First-principles data

formula  symmetry  theory  result
wurtzite HgTe  P6₃mc  PBEsol  volume of the unit cell 139.1 Å³; number of formula units Z 2
Pb4Te2SSe  Cm  PBEsol  cell volume V 586.1 Å³; number of atoms in the cell 16
barium tantalum titanium oxide Ba₂TaTiO₆  P4/mmm  PBEsol  unit-cell volume 130.6 Å³; number of atoms in the cell 10; volume per atom 13.06 Å³
Ta-Nb-W compound Ta₂NbW₅  Pmm2  r2SCAN  unit cell volume 135.1 Å³; number of atoms in the cell 8
vanadium oxide VO₂  I4/m  r2SCAN  unit-cell volume 285.4 Å³; number of atoms in the cell 24
ordered HgAs₀.₂₅P₁.₇₅  P1  PBEsol  unit-cell volume (12 atoms) 276.5 Å³
vanadium manganese boride VMnB₃  Cmcm  r2SCAN  conventional cell volume (20 atoms) 160.2 Å³; volume per atom 8.010 Å³
cubic antiperovskite Sr₃SnO  -  SevenNet-0 (machine-learned potential)  unit-cell volume 138.6 Å³; number of formula units Z 1
Ag4CuIn5  P3m1  PET-OMat-S (machine-learned potential)  unit-cell volume 210.2 Å³; number of atoms in the cell 10
zinc selenide ZnSe  R3m  AM05  unit cell volume (hexagonal axes, 30 atoms) 678.0 Å³
francium potassium silver telluride FrKAg₂Te₂  P-3m1  PET-MAD-S 1.6 (machine-learned potential)  volume of the conventional unit cell 213.9 Å³; number of formula units Z 1
indium gold antimonide In₄AuSb₅  R3m  r2SCAN  cell volume (hexagonal axes) 1015 Å³; number of formula units Z 3; volume per atom 33.84 Å³